DFT results

PET-OMAD-S (machine-learned potential) run on hexagonal close-packed Pb, starting from the C2/m structure finished: standard entropy at 298.15 K = 66.04 J/(mol K); vs measured: Pb (fcc, Fm-3m): standard entropy = 15.51 cal/(mol K) (298 K)
r2SCAN run on cubic AgCo5S8 in F-43m, no. 216 finished: constant-volume heat capacity at 50 K = 43 J/(mol K), constant-volume heat capacity at 100 K = 139 J/(mol K), constant-volume heat capacity at 200 K = 260 J/(mol K), constant-volume heat capacity at 298 K = 304 J/(mol K), constant-volume heat capacity at 600 K = 337 J/(mol K), constant-volume heat capacity at 1000 K = 344 J/(mol K)